DFT results

Calculations on tetragonal ordered HgS0.25Se0.25Te0.5 (I-42m, no. 121) (-2.4% strain applied along the [110] axis) with Stillinger-Weber (force field) (remark: without LO-TO splitting) yield a highest zone-center phonon of 327 cm⁻¹.

With r²SCAN, we obtain for triclinic Cu3ZnF8 (P1, no. 1) (remark: without LO-TO splitting) a highest zone-center phonon of 587 cm⁻¹.

With r2SCANh, we obtain for monoclinic Ti3SnO8 (P2, no. 3) (remark: without LO-TO splitting) a highest zone-center phonon of 822 cm⁻¹.

Calculations on monoclinic K3Tm(PO4)2 (P21/m, no. 11) with r²SCAN (remark: without LO-TO splitting) yield a highest zone-center phonon of 1115 cm⁻¹.

With r²SCAN, we obtain for testibiopalladite (PdSbTe) (remark: without LO-TO splitting) a highest zone-center phonon of 171 cm⁻¹.

With r²SCAN, we obtain for rhombohedral ordered Mg0.5Hg0.5S (R3m, no. 160) (remark: without LO-TO splitting) a highest zone-center phonon of 330 cm⁻¹.

With PET-OMat-S (machine-learned potential), we obtain for Co6HfTaTiSi6 (Fmm2) (remark: without LO-TO splitting) a highest zone-center phonon of 528 cm⁻¹.

With r2SCAN+U+rVV10, we obtain for Tl2VBr2Cl4 (C2/m) (remark: without LO-TO splitting) a highest zone-center phonon of 339 cm⁻¹.